{"formula": "MgTl2CdF6", "sg": "P4/mmm", "case": "at 6 GPa", "xc": "hybrid DFT (HSE06)", "computed E_g [eV]": 5.0}
{"formula": "Ti₃NiO", "sg": "Cmcm, No. 63", "xc": "DFT (r2SCAN)", "computed E_g [eV]": 0.0}
{"formula": "DyO(NO₃)", "sg": "Aem2, No. 39", "xc": "r2SCANh", "remark": "4f levels left out", "computed E_g [eV]": 4.4}
{"formula": "GeV₄Te₄S₄", "sg": "F4̄3m, No. 216", "xc": "DFT (r2SCAN)", "computed E_g [eV]": 0.1}
{"formula": "Hg₂MgTe₃", "sg": "I4/mmm, No. 139", "xc": "hybrid DFT (HSE06)", "computed E_g [eV]": 0.0}
{"formula": "BaAgPO₄", "sg": "Pnma, No. 62", "xc": "hybrid DFT (HSE06)", "computed E_g [eV]": 3.6}
{"formula": "BiSn₂Te₄", "sg": "Fdd2, No. 43", "xc": "hybrid DFT (HSE06)", "computed E_g [eV]": 0.0}
{"formula": "AlB₂P₂As", "sg": "I4̄m2, No. 119", "case": "biaxially strained by -1.5% in the (100) plane", "xc": "DFT-PBEsol", "computed E_g [eV]": 0.2}
{"formula": "Co₄Fe₃Ni", "sg": "P4̄m2, No. 115", "case": "pressure: 3 GPa", "xc": "hybrid DFT (HSE06)", "computed E_g [eV]": 0.0}
{"formula": "TiRhP", "sg": "Pnma, No. 62", "xc": "hybrid DFT (HSE06)", "computed E_g [eV]": 0.0}
{"formula": "Ag₁₁Mg₁₁Fe₃AlO₃F₃₉", "sg": "P3, No. 143", "xc": "hybrid DFT (HSE06)", "computed E_g [eV]": 3.2}
{"formula": "NaVSi₂O₆", "sg": "C2/c, No. 15", "xc": "vdW-DF3-opt2", "computed E_g [eV]": 0.0}
{"formula": "Cu4Se3", "sg": "Fd-3m", "xc": "hybrid DFT (HSE06)", "computed E_g [eV]": 0.0}
{"formula": "BaAgSeF", "sg": "P4/nmm, No. 129", "xc": "hybrid DFT (HSE06)", "computed E_g [eV]": 2.2}
{"formula": "CaC₂O₄", "sg": "Pmna, No. 53", "xc": "DFT (r2SCAN)", "computed E_g [eV]": 3.6}
{"formula": "Ba₂Ti₂O₅", "sg": "Pmmm, No. 47", "xc": "hybrid DFT (HSE06)", "computed E_g [eV]": 0.0}
{"formula": "C16H18CdN12O2S2", "sg": "P-1", "xc": "r2SCAN+rVV10", "computed E_g [eV]": 3.2}
{"formula": "La₄N₂SeS₂", "sg": "C2/m, No. 12", "xc": "hybrid DFT (HSE06)", "computed E_g [eV]": 1.7}
{"formula": "ZnCr₂Se₄", "sg": "Fd3̄m, No. 227", "case": "r2SCAN-optimized structure", "measured": "optical gap = 1.3 eV (spinel, 298 K)", "xc": "HISS", "computed E_g [eV]": 1.6}
{"formula": "HfPdSb", "sg": "Pnma", "xc": "hybrid DFT (HSE06)", "computed E_g [eV]": 0.0}
{"formula": "half-Heusler LuNiSb", "xc": "r2SCAN+rVV10", "computed E_g [eV]": 0.3}
{"formula": "LaMg₂Cu₂", "sg": "C2/m, No. 12", "xc": "DFT (r2SCAN)", "computed E_g [eV]": 0.0}
{"formula": "Y9Mg5Rh4", "sg": "P4/mmm", "xc": "DFT (r2SCAN)", "computed E_g [eV]": 0.0}
{"formula": "HfSi5Mo2Ru4", "sg": "I4/mmm", "xc": "hybrid DFT (HSE06)", "computed E_g [eV]": 0.0}
{"formula": "ScInN2", "sg": "C2/m", "xc": "EV93", "computed E_g [eV]": 1.6}
{"formula": "TaMoV₂C₂", "sg": "Pm, No. 6", "xc": "AM05", "computed E_g [eV]": 0.0}
{"formula": "VFeAl", "sg": "I4mm, No. 107", "xc": "DFT (r2SCAN)", "computed E_g [eV]": 0.0}
{"formula": "CaSnSe₂", "sg": "P4/mmm, No. 123", "xc": "DFT (LDA)", "computed E_g [eV]": 0.0}
{"formula": "LiLaTe₂", "sg": "P3̄m1, No. 164", "xc": "evGW0@r2SCAN", "computed E_g [eV]": 2.0}
{"formula": "Na₃Li₂NpO₆", "sg": "C2/m, No. 12", "xc": "DFT (r2SCAN)", "computed E_g [eV]": 1.4}
{"formula": "ScHfN₂", "sg": "P4/mmm, No. 123", "xc": "hybrid DFT (HSE06)", "computed E_g [eV]": 0.0}
{"formula": "C₂₄F₁₆N₂", "sg": "P2₁/c, No. 14", "xc": "DD-r2SCANH", "computed E_g [eV]": 3.8}